Computed values

HSE06 predicts that the (001) surface of La2Ti4O11 [C2/c] (ending in 2 O over LaTiO, from the bulk band edges) has a surface IP of 7.22 eV. HSE06 predicts that the (001) facet of Na2TmWO4(PO4) [#73] (outermost layer 2 O, subsurface W, from the bulk band edges) (remark: 4f levels left out) has a surface IP of 8.76 eV. HSE06 predicts that the (001) facet of laurionite (Pb(OH)Cl) (outermost layer Cl, subsurface H, from the bulk band edges) has a surface IP of 6.82 eV. r²SCAN+D3(BJ)-ATM gives the (010) facet of SrCuInSe3 [#11] (6.1 Å film) a surface IP of 4.51 eV. r2SCAN predicts that the (10-14) surface of CsYSe2 [R-3m] has a surface IP of 4.47 eV. HSE06 predicts that the (01-15) surface of CaVO2 [R-3m] (ending in half a plane of O over half a plane of V, half a plane of O and Ca, from the bulk band edges) has a surface IP of 4.14 eV. HSE06 gives the (10-10) facet of GaAlN2 [#156] (outermost layer AlN, subsurface GaN, from the bulk band edges) a surface IP of 6.53 eV. r²SCAN+U gives the (10-11) facet of huntite-type NdFe3(BO3)4 (outermost layer O, subsurface O and B, from the bulk band edges) (remark: 4f levels left out) a surface IP of 6.93 eV. r2SCAN gives the (010) surface of Ca3MgO4 [Pmmm] (ending in CaMgO2 over Ca2O2, from the bulk band edges) a surface IP of 4.95 eV. r2SCAN predicts that the (11-20) facet of B2NP [#160] (5.8 Å film) has a surface IP of 5.30 eV. r2SCAN gives the (100) surface of BaO3 [Aea2] (ending in O over BaO, from the bulk band edges) a surface IP of 3.90 eV. r2SCAN gives the (11-20) surface of Sr3LaRhO6 [R-3c] (ending in 2 Sr over 2 O, from the bulk band edges) a surface IP of 2.80 eV. HSE06 gives the (001) facet of LaSF [#129] (outermost layer S, subsurface La, from the bulk band edges) a surface IP of 6.99 eV. r2SCAN predicts that the (101) facet of Zn2GeSe4 [#121] has a surface IP of 6.04 eV. r²SCAN+rVV10 gives the (012) facet of Ba3BiAs4 [#71] a surface IP of 3.42 eV. r2SCAN predicts that the (010) facet of Ba2V2O7 [#2] has a surface IP of 6.97 eV.